Formula; Space group; Case; Method; Seebeck coefficient at 300 K (doping 1e+18 per cm³) [μV/K]; Seebeck coefficient at 300 K (doping 1e+19 per cm³) [μV/K]; Seebeck coefficient at 300 K (doping 1e+20 per cm³) [μV/K]; Seebeck coefficient at 300 K (doping 1e+21 per cm³) [μV/K]
Sn5O6; No. 14; conduction electrons; HSE06 + spin-orbit coupling; -505; -309; -131; -36